crystal  symmetry  case  theory  remark  result
CaK2Se2  P-3m1  +1.6% biaxial strain in the (10-10) plane, other dimensions held  HSE06 hybrid DFT  doubtful  hole effective mass (harmonic mean over directions) 2.218 m₀
F6In2MgZn  #225  -  HSE06 hybrid DFT  -  hole effective mass (harmonic mean over directions) 1.374 m₀
C16H10ZnN4O2  #2  pressure: 6 GPa  r²SCAN+D3(BJ)  doubtful: the cell isn't fully relaxed  hole effective mass (harmonic mean over directions) 1.500 m₀
Ag2SbAlS4  I-4  -  BEEF-vdW  -  hole effective mass (harmonic mean over directions) 0.792 m₀
GeLaNbO6  #163  -  TM  doubtful  hole effective mass (harmonic mean over directions) 3.361 m₀
MoSe4Te2W2  #156  under biaxial strain of +1.5% in the (0001) plane, other dimensions fixed  r²SCAN+D3(BJ)  doubtful  hole effective mass (harmonic mean over directions) 1.106 m₀
SnZnTe2  P3m1  -  MVS  -  hole effective mass (harmonic mean over directions) 0.311 m₀
BiS2Sc  #1  -  MGGAC  -  hole effective mass (harmonic mean over directions) 0.235 m₀
Ca2CdO6Se  #225  -  GGA-PBEsol  doubtful  hole effective mass (harmonic mean over directions) 1.164 m₀
GeTe4Zn2  #121  -  GGA-PBEsol  -  hole effective mass (harmonic mean over directions) 0.210 m₀
BiBr3Cl3HgNa  #1  -  GGA-PBEsol  -  hole effective mass (harmonic mean over directions) 1.871 m₀; isotropic shear modulus μ (Hill approximation) 4.61 GPa; polycrystalline Young's modulus (Hill) 12.02 GPa; ν_VRH 0.305; polycrystalline longitudinal sound velocity 1.923 km s⁻¹; aggregate shear-wave velocity VS 1.018 km s⁻¹
SrZnB2O5  C2  -  r2SCAN meta-GGA  doubtful  hole effective mass (harmonic mean over directions) 2.711 m₀
magnesite (magnesium carbonate)  -  under biaxial strain of +1.5% in the (0001) plane, other dimensions fixed  GGA-PBEsol  -  hole effective mass (harmonic mean over directions) 3.056 m₀; E(ε) − E(0) 3.652 meV/atom; avg. in-plane stress (+ = tension) 4.640 GPa
ordered Mg0.5Hg0.5Te  #15  -  GGA-PBEsol  -  hole effective mass (harmonic mean over directions) 0.413 m₀
ordered PbS0.8Te0.2  #156  -  r2SCAN meta-GGA  -  hole effective mass (harmonic mean over directions) 0.716 m₀
CaCu2Se2  #164  -  DFT-LDA  -  hole effective mass (harmonic mean over directions) 0.224 m₀; elastic stiffness coefficient c11 138.6 GPa; elastic stiffness coefficient c12 58.45 GPa; elastic stiffness coefficient c13 51.37 GPa; elastic stiffness coefficient c33 133.2 GPa